Computed values

At the PET-MAD-S 1.6 (machine-learned potential) level, monoclinic KLi₂LaAs₂ (C2/m) shows a volume of the unit cell of 294.6 Å³ and a number of atoms in the cell of 12.
According to PBEsol, triclinic TiSnSiO₆ (P1) has a volume of the unit cell of 131.9 Å³, a number of formula units Z of 1 and a volume per atom of 14.66 Å³.